DFT results

1. AuOTi₃ (#221): r²SCAN nearest-neighbour Ti–O distance 2.06 Å, nearest-neighbour Ti–Au distance 2.91 Å
2. CoPdRh₂ (#160): r²SCAN density of states at the Fermi energy 0.96 per eV per atom
3. amorphous Lu2O3 on In2AsP: dielectric-dependent PBE0 (remark: a learned potential made the glass; this method failed its lab check) calculated insulator band gap 5.494 eV
4. Cu₂In₄Y₃ (#12): r²SCAN Drude plasma energy ħΩ_p 3.42 eV, Fermi-surface rms average of vF 4.62 ×10⁵ m/s, bulk resistivity × electron mean free path 20.6 ×10⁻¹⁶ Ω m², lowest Drude plasma frequency 3.14 eV, maximum plasma energy ħω_p 3.87 eV, ρ × λ (best axis) 15.9 ×10⁻¹⁶ Ω m²
5. LuMoO3 (P-1): r²SCAN+rVV10 enthalpy of formation -3.0 eV atom⁻¹
6. ordered Ga₀.₅Al₁.₅O₃ (#148), O 1s, reference: IrO2, in space group 136: r²SCAN EB measured from E_VBM 528.61 eV, core-level shift -1.39 eV, initial-state shift -3.91 eV, core-level shift due to final-state effects 2.52 eV
7. TaMo3 (Immm): PBEsol+SOC electrical resistivity along the a axis at 300 K 4.5 μΩ cm, 300 K resistivity in the b direction 4.3 μΩ cm, ρc(300 K) 5.9 μΩ cm
8. Cu2Te2Se5 (C2/m): r²SCAN+rVV10 copper 3d occupation number per atom 9.7, occupied Cu 3d band center relative to the Fermi level -2.38 eV, tellurium 5s occupation number per atom 1.9, occupied Te 5s band center relative to the Fermi level -12.46 eV, tellurium 5p occupation number per atom 3.4, selenium 4p occupation number per atom 4.5
9. YbCdTiSbO7 (Imma): r²SCAN μ_0M_s 0.088 T
10. P6₃mc InN(11-20) on Pm-3m BaZrO₃(100): r²SCAN+rVV10 work of separation per unit area 2.29 J/m², closest atomic contact across the interface 2.14 Å, interface dipole barrier 1.01 eV
11. TaMoB (Cmcm), (001) surface, 4.7 Å film: BEEF-vdW average DOS within approximately ±0.2 eV of the Fermi level 0.494 states/eV per atom
12. Sr4BiAt5 (C2/m): r²SCAN+rVV10 energy above the convex hull 0.0 meV/atom, density 5.81 g/cc, formation energy per atom including spin-orbit coupling -1.448 eV atom⁻¹
13. CaF₆LiV (#149), at 300 K: r²SCAN+U phonon frequency at which cumulative κ_lat reaches 50% of the total 68 cm^-1, phonon frequency at which cumulative κ_lat reaches 90% of the total 200 cm^-1
14. Au₆Ge₂In (#12): r²SCAN spectral width of the hyperbolic regime 0.00 eV, mean interband ε″ (800–2500 nm) 67
15. Ce2NiB10 (Pbam): r²SCAN shortest B–B bond length 1.66 Å, nearest-neighbour Ni–B distance 2.09 Å, nearest-neighbour Ce–B distance 2.87 Å
16. 1L-ZrSe₃/1L-GaS: HSE06 with r²SCAN's spin-orbit shift calculated energy gap of GaS 3.297 eV, calculated energy gap of ZrSe₃ 1.222 eV